Crystal & Space group & System & Functional & Remark & Midgap formation energy [eV] \\
\hline
Rb2CuTaSe4 & Fddd & interstitial Se, in the growth that favours it most & r2SCAN+rVV10 with HSE06 band edges & - & 1.01 \\
Ag2SnSe2S & Cmc21 & F-on-Se substitution (FSe), in the growth that favours it most & r2SCAN+rVV10 with HSE06 band edges & - & 0.99 \\
Zn2TeSe & I-42d & Al on Zn's site, in the growth that favours it most & r2SCAN+rVV10 with HSE06 band edges & - & 0.18 \\
SnPO3F & P21/c & Pr-on-Sn substitution (PrSn), in the growth that favours it most & r2SCAN+rVV10 with HSE06 band edges & - & 2.07 \\
metacinnabar (HgS) & - & Ag-on-Hg substitution (AgHg), in the growth that favours it most & r2SCAN+rVV10 with HSE06 band edges & - & 0.80 \\
TiGeO4 & P21/c & O vacancy (VO), site 4e at 0.35 0.7 0.66, in the growth that favours it most & r2SCAN with HSE06 band edges & further charges may be stable & -0.30 \\
cuspidine (Ca4Si2O7F2) & - & H interstitial (H_i), in the growth that favours it most & r2SCAN with HSE06 band edges & - & 1.19 \\
Lu3ScO6 & R-3 & H interstitial (H_i), in the growth that favours it most & r2SCAN with HSE06 band edges & - & 1.35 \\
Al5C3N & P63/mmc & O-on-N substitution (ON), in the growth that favours it most & r2SCAN with HSE06 band edges & - & 0.16 \\
C6H5Cu2N5 & P21/c & P on N's site, site 4e at 0.36 0.67 0.88, in equilibrium with the phases into which the crystal would decompose & r2SCAN+rVV10 with HSE06 band edges & - & 1.94 \\
NaBS2 & R-3c & Si on B's site, in the growth that favours it most & r2SCAN with HSE06 band edges & - & 2.22 \\
Bi(HSeO3)(SeO3) & Cc & S-on-O substitution (SO), site 4a at 0.24 0.23 0.13, in the growth that favours it most & r2SCAN+rVV10 with HSE06 band edges & further charges may be stable & 3.75 \\